Crystal; Symmetry; Functional; Result
C5 Hf1 Ti4; C2/m, No. 12; r2SCAN meta-GGA; "cell volume V 212.7 Å³; number of formula units Z 2"
RbIF; I4/mmm; r2SCAN meta-GGA; "cell volume V 366.0 Å³; number of formula units Z 4"
Hf2 O1; P3̄m1, No. 164; BEEF-vdW; cell volume V (Z = 1) 46.66 Å³
Cs1 Na2 Rb1 S1 Se1; Pmm2, No. 25; HSE06 hybrid DFT; "cell volume V 185.9 Å³; number of atoms in the cell 6"
C2 Hf1 Nb1 Ta1; C2, No. 5; mBEEF; "cell volume V (10 atoms) 135.0 Å³; volume per atom 13.50 Å³"
H1 Li2 P1 Sr1; Cmcm, No. 63; PET-OMAD-S (machine-learned potential); "cell volume V 317.7 Å³; number of formula units Z 4; volume per atom 15.89 Å³"
InB2As3; Fmm2; rev-vdW-DF2; cell volume V (Z = 4) 508.9 Å³
Bi1 In1 O3; Pnma, No. 62; DFT (PBEsol); cell volume V (Z = 4) 273.2 Å³